Computed values

Formula & Symmetry & Functional & Calculated electronic band gap [eV] \\
\hline
SrZn(CO3)2 & R-3 & DFT-HSE06 & 6.1 \\
C30H22 & P-1 & DFT-HSE06 & 3.8 \\
TaReTe4 & Pmmn & DFT-HSE06 & 1.0 \\
LiScTi2N4 & Ccc2 & DFT-HSE06 & 0.6 \\